Calculated properties

- CaCdSiO₄ in Pnma, #62: r2SCAN CBM effective mass 0.45 m0
- PrVO4 in P21/c: r2SCAN CBM effective mass 5.00 m0
- 2H-copper gallium oxide, +1% uniaxial strain along [0001]: mBJ CBM effective mass 0.55 m0
- NiMn₃O₈ in R3̄m, #166: r2SCAN+U CBM effective mass 1.40 m0
- NiAsF in P2₁, #4: r2SCAN CBM effective mass 1.80 m0
- Pr₄(SeO₃)₂(SeO₄)F₆ in C2/c, #15: r2SCAN CBM effective mass 2.50 m0
- La₂TeSeS in P2/m, #10: SCAN+rVV10 CBM effective mass 0.59 m0
- ordered Cd₀.₇₅Zn₀.₂₅Te in P4̄3m, #215: r2SCAN+rVV10 CBM effective mass 0.11 m0
- Fr₂RbCmF₆ in Fm3̄m, #225: r2SCAN CBM effective mass 0.43 m0
- bobierrite (Mg₃(PO₄)₂·8H₂O): r2SCAN+rVV10 CBM effective mass 0.55 m0
- CsTlBe₂F₈ in C2/m, #12: r2SCAN CBM effective mass 1.60 m0
- SrSn₃Ti₄O₁₂ in Amm2, #38: r2SCAN (remark: doubtful) CBM effective mass 1.31 m0
- CaMo₂O₄ in Cm, #8: r2SCAN+U CBM effective mass 5.20 m0
- YAg(SO4)2 in P21/m: r2SCAN CBM effective mass 0.64 m0
- Pu₄MoO₁₀ in R3̄m, #166: r2SCAN CBM effective mass 13.00 m0
- AlAsO4 in Fd-3m: mBJ CBM effective mass 0.43 m0
- Hf₃Se₃S₂Te in P1, #1: r2SCAN+D3(BJ) (remark: doubtful) CBM effective mass 0.50 m0
- Ca2Cu(PO4)2 in C2/m: r2SCAN CBM effective mass 11.00 m0
- AgSc₂AsSe₂ in I4̄m2, #119: PBEsol CBM effective mass 1.08 m0
- YbGeBr4 in P2/m: r2SCAN+rVV10 CBM effective mass 0.79 m0
- C₈H₁₈MnN₁₆O₆ in P1̄, #2: r2SCAN+rVV10 CBM effective mass 12.00 m0
- ScLiO₂ in P6₃/mmc, #194: r2SCAN CBM effective mass 0.60 m0
- Mg₃MnSe₂Te₂ in R3m, #160: rSCAN (remark: not the ground state; doubtful) CBM effective mass 5.86 m0
- Cu2ZnGa2S5 in Cm: PBEsol CBM effective mass 0.13 m0